BiAu2Pd3 [Cmmm] by r2SCAN → nearest neighbours (Pd–Au) 2.82 Å, nearest neighbours (Pd–Bi) 2.89 Å
Ac3Si2S8I [C2/c], I_S, site 8f at 0.07 0.15 0.54, in the growth that favours it most by r2SCAN+rVV10 with HSE06 band edges → formation energy with Fermi level in mid gap 1.00 eV
Co3MgB2 [P6/mmm] by r2SCAN → bulk modulus 217 GPa
Ca3SbBrCl2 [P4/mmm] by MGGAC → hole mass (harmonic mean over directions) 0.459 m_e
GaCuI2Br2 [C2] by r2SCAN+rVV10 → electrons per atom (filled shells, Cu 3d) 9.9, band centre from the valence band top (filled shells, Cu 3d) -0.81 eV, electrons per atom (filled shells, Ga 4s) 1.0, band centre from the valence band top (filled shells, Ga 4s) -7.91 eV, electrons per atom (filled shells, Ga 4p) 1.7, electrons per atom (filled shells, I 5p) 5.2
Cu2Ta2Si2AsP [P4mm] by r2SCAN-L → volume 14.7 Å³ per atom
TaScRa2O6 [Fm-3m] by r2SCAN → formation energy -3.40 eV per atom
GaAu5Pd4 [C2/m] by r2SCAN → field gradient Vzz (Ga) 6.29 ×10²¹ V/m², field gradient's asymmetry (Ga) 0.41, quadrupole coupling size (Ga) 26.0 MHz, highest NQR line (Ga) 13.4 MHz